Calculated properties

## BaSnO3 (space group R-3)
r²SCAN results
unit cell volume (hexagonal axes): 486.5 Å³
number of atoms in the cell: 30
volume per atom: 16.22 Å³

## C20H16Br4FeS8Se8 (space group P-1)
rVV10 results
unit-cell volume: 1782 Å³
number of atoms in the cell: 114

## In2Al5As6P (space group R3m)
MACE-MPA-0 (machine-learned potential) results
cell volume V (hexagonal axes): 1032 Å³
number of atoms in the cell: 42

## Mo3N2 (space group R-3m)
rev-vdW-DF2 results
volume of the unit cell (hexagonal axes): 168.2 Å³
number of atoms in the cell: 15
volume per atom: 11.21 Å³

## Na2TaNbO4 (space group P-6m2)
r²SCAN results
unit cell volume: 86.88 Å³
number of atoms in the cell: 8

## LaThPS3 (space group Pc)
r²SCAN results
unit cell volume (12 atoms): 276.2 Å³

## SnBiTe3 (space group P21/m)
r²SCAN results
unit cell volume (10 atoms): 355.8 Å³
volume per atom: 35.58 Å³

## Ge2SbNbO6 (space group Amm2)
PBEsol results
conventional cell volume: 300.8 Å³
number of formula units Z: 2